1. GaCuBa [P213, #198]: r2SCAN meta-GGA interband part of Im ε(ω) at a photon energy of 0.5 eV 46, interband part of Im ε(ω) at a photon energy of 0.75 eV 37, interband part of Im ε(ω) at a photon energy of 1 eV 30, interband part of Im ε(ω) at a photon energy of 1.25 eV 26, interband part of Im ε(ω) at a photon energy of 1.5 eV 30, interband part of Im ε(ω) at a photon energy of 2 eV 19
2. Al3Au4AgY2 [P-4m2, #115]: r2SCAN meta-GGA interband part of Im ε(ω) at a photon energy of 0.5 eV 81, interband part of Im ε(ω) at a photon energy of 0.75 eV 51, interband part of Im ε(ω) at a photon energy of 1 eV 31, interband part of Im ε(ω) at a photon energy of 1.25 eV 22, interband part of Im ε(ω) at a photon energy of 1.5 eV 19, interband part of Im ε(ω) at a photon energy of 2 eV 7.8
3. AlNiCu2 [Pmmn, #59]: r2SCAN meta-GGA interband part of Im ε(ω) at a photon energy of 0.5 eV 31, interband part of Im ε(ω) at a photon energy of 0.75 eV 17, interband part of Im ε(ω) at a photon energy of 1 eV 18, interband part of Im ε(ω) at a photon energy of 1.25 eV 25, interband part of Im ε(ω) at a photon energy of 1.5 eV 21, interband part of Im ε(ω) at a photon energy of 2 eV 13
4. cubic perovskite YbRbF3: r2SCAN meta-GGA interband part of Im ε(ω) at a photon energy of 0.5 eV 0.24, interband part of Im ε(ω) at a photon energy of 0.75 eV 0.12, interband part of Im ε(ω) at a photon energy of 1 eV 0.09, interband part of Im ε(ω) at a photon energy of 1.25 eV 0.08, interband part of Im ε(ω) at a photon energy of 1.5 eV 0.08, interband part of Im ε(ω) at a photon energy of 2 eV 0.09
5. PdMg2Sc [F-43m, #216]: r2SCAN meta-GGA interband part of Im ε(ω) at a photon energy of 0.5 eV 36, interband part of Im ε(ω) at a photon energy of 0.75 eV 48, interband part of Im ε(ω) at a photon energy of 1 eV 36, interband part of Im ε(ω) at a photon energy of 1.25 eV 18, interband part of Im ε(ω) at a photon energy of 1.5 eV 11, interband part of Im ε(ω) at a photon energy of 2 eV 13
6. CuZr3S [Cmcm, #63]: r2SCAN meta-GGA interband part of Im ε(ω) at a photon energy of 0.5 eV 74, interband part of Im ε(ω) at a photon energy of 0.75 eV 31, interband part of Im ε(ω) at a photon energy of 1 eV 25, interband part of Im ε(ω) at a photon energy of 1.25 eV 27, interband part of Im ε(ω) at a photon energy of 1.5 eV 24, interband part of Im ε(ω) at a photon energy of 2 eV 18
7. Zr3Te4S2 [P3m1]: r2SCAN+rVV10 interband part of Im ε(ω) at a photon energy of 0.5 eV 0.84, interband part of Im ε(ω) at a photon energy of 0.75 eV 5.3, interband part of Im ε(ω) at a photon energy of 1 eV 15, interband part of Im ε(ω) at a photon energy of 1.25 eV 16, interband part of Im ε(ω) at a photon energy of 1.5 eV 13, interband part of Im ε(ω) at a photon energy of 2 eV 11
8. AlGaCu4La2 [P-3m1, #164]: r2SCAN meta-GGA interband part of Im ε(ω) at a photon energy of 0.5 eV 75, interband part of Im ε(ω) at a photon energy of 0.75 eV 41, interband part of Im ε(ω) at a photon energy of 1 eV 29, interband part of Im ε(ω) at a photon energy of 1.25 eV 25, interband part of Im ε(ω) at a photon energy of 1.5 eV 24, interband part of Im ε(ω) at a photon energy of 2 eV 14
9. Ga2Zr8C3N3 [P-3m1, #164]: r2SCAN meta-GGA interband part of Im ε(ω) at a photon energy of 3 eV 10, interband part of Im ε(ω) at a photon energy of 5 eV 7.6
10. Lu2Ca [Fd-3m, #227]: r2SCAN meta-GGA interband part of Im ε(ω) at a photon energy of 0.5 eV 68, interband part of Im ε(ω) at a photon energy of 0.75 eV 34, interband part of Im ε(ω) at a photon energy of 1 eV 26, interband part of Im ε(ω) at a photon energy of 1.25 eV 21, interband part of Im ε(ω) at a photon energy of 1.5 eV 19, interband part of Im ε(ω) at a photon energy of 2 eV 13
11. Sn2AlAu5 [C2/m, #12]: r2SCAN meta-GGA interband part of Im ε(ω) at a photon energy of 0.5 eV 106, interband part of Im ε(ω) at a photon energy of 0.75 eV 66, interband part of Im ε(ω) at a photon energy of 1 eV 52, interband part of Im ε(ω) at a photon energy of 1.25 eV 44, interband part of Im ε(ω) at a photon energy of 1.5 eV 34, interband part of Im ε(ω) at a photon energy of 2 eV 18
12. AuCu4Pd7 [P-3m1, #164]: r2SCAN meta-GGA interband part of Im ε(ω) at a photon energy of 0.5 eV 90, interband part of Im ε(ω) at a photon energy of 0.75 eV 60, interband part of Im ε(ω) at a photon energy of 1 eV 42, interband part of Im ε(ω) at a photon energy of 1.25 eV 33, interband part of Im ε(ω) at a photon energy of 1.5 eV 26, interband part of Im ε(ω) at a photon energy of 2 eV 17